{"compound": "Cs₂LiGaBi₂", "space_group": "Ibam, no. 72", "method": "r2SCAN+rVV10", "average net Bader charge per Cs atom [e]": 0.66, "average net Bader charge per Li atom [e]": 0.87, "average net Bader charge per Ga atom [e]": 0.22, "average net Bader charge per Bi atom [e]": -1.21}
{"compound": "Ag₂SnF₆", "space_group": "P2₁/c, no. 14", "method": "DFT (r2SCAN)", "average net Bader charge per Ag atom [e]": 0.82, "average net Bader charge per Sn atom [e]": 2.81, "average net Bader charge per F atom [e]": -0.74}
{"compound": "CrTeI", "space_group": "Pmmn, no. 59", "method": "r2SCAN+rVV10", "average net Bader charge per Cr atom [e]": 1.08, "average net Bader charge per Te atom [e]": -0.60, "average net Bader charge per I atom [e]": -0.47}
{"compound": "Hf₂RhPt₉", "space_group": "P4/mmm, no. 123", "method": "DFT (r2SCAN)", "average net Bader charge per Hf atom [e]": 2.00, "average net Bader charge per Rh atom [e]": 0.27, "average net Bader charge per Pt atom [e]": -0.47}
{"compound": "Mg₂CoRuP₂", "space_group": "Ibam, no. 72", "method": "DFT (r2SCAN)", "average net Bader charge per Mg atom [e]": 1.62, "average net Bader charge per Co atom [e]": -0.11, "average net Bader charge per Ru atom [e]": -0.54, "average net Bader charge per P atom [e]": -1.29}
{"compound": "HfTiSnC", "space_group": "P-6m2", "method": "DFT (r2SCAN)", "average net Bader charge per Hf atom [e]": 1.60, "average net Bader charge per Ti atom [e]": 1.51, "average net Bader charge per Sn atom [e]": -0.92, "average net Bader charge per C atom [e]": -2.19}
{"compound": "Ni₃PdSi₄", "space_group": "P2₁/m, no. 11", "method": "DFT (r2SCAN)", "average net Bader charge per Ni atom [e]": -0.45, "average net Bader charge per Pd atom [e]": -0.78, "average net Bader charge per Si atom [e]": 0.53}
{"compound": "C₁₆H₃₀N₂NiO₁₀", "space_group": "P1̄, no. 2", "method": "r2SCAN+rVV10", "average net Bader charge per N atom [e]": -1.08, "average net Bader charge per H atom [e]": 0.16, "average net Bader charge per Ni atom [e]": 1.26, "average net Bader charge per C atom [e]": 0.52, "average net Bader charge per O atom [e]": -1.22}
{"compound": "SrNi5In", "space_group": "R-3m", "method": "DFT (r2SCAN)", "average net Bader charge per Sr atom [e]": 1.27, "average net Bader charge per Ni atom [e]": -0.30, "average net Bader charge per In atom [e]": 0.24}
{"compound": "Ba₂CrTaS₆", "space_group": "Fm3̄m, no. 225", "method": "DFT (r2SCAN)", "average net Bader charge per Ba atom [e]": 1.54, "average net Bader charge per Cr atom [e]": 1.46, "average net Bader charge per Ta atom [e]": 2.23, "average net Bader charge per S atom [e]": -1.13}
{"compound": "Ce₂Ru₂In₃", "space_group": "Pnma, no. 62", "method": "DFT (r2SCAN)", "average net Bader charge per Ce atom [e]": 1.21, "average net Bader charge per Ru atom [e]": -1.04, "average net Bader charge per In atom [e]": -0.12}
{"compound": "Ti₂RhAl₃", "space_group": "P6₃/mmc, no. 194", "method": "DFT (r2SCAN)", "average net Bader charge per Ti atom [e]": 1.16, "average net Bader charge per Rh atom [e]": -3.91, "average net Bader charge per Al atom [e]": 0.53}
{"compound": "C2H10N2S4W", "space_group": "P212121", "method": "r2SCAN+rVV10", "average net Bader charge per N atom [e]": -1.13, "average net Bader charge per H atom [e]": 0.32, "average net Bader charge per W atom [e]": 1.82, "average net Bader charge per C atom [e]": 0.29, "average net Bader charge per S atom [e]": -0.83}
{"compound": "Zr2V2SnSi", "space_group": "P4mm", "method": "DFT (r2SCAN)", "average net Bader charge per Zr atom [e]": 1.25, "average net Bader charge per V atom [e]": 0.51, "average net Bader charge per Sn atom [e]": -1.63, "average net Bader charge per Si atom [e]": -1.89}
{"compound": "TiNb₂Zn", "space_group": "P4mm, no. 99", "method": "DFT (r2SCAN)", "average net Bader charge per Ti atom [e]": 0.96, "average net Bader charge per Nb atom [e]": -0.05, "average net Bader charge per Zn atom [e]": -0.86}
{"compound": "MgZrRhAl", "space_group": "F4̄3m, no. 216", "method": "DFT (r2SCAN)", "average net Bader charge per Mg atom [e]": 1.52, "average net Bader charge per Zr atom [e]": 1.20, "average net Bader charge per Rh atom [e]": -2.94, "average net Bader charge per Al atom [e]": 0.22}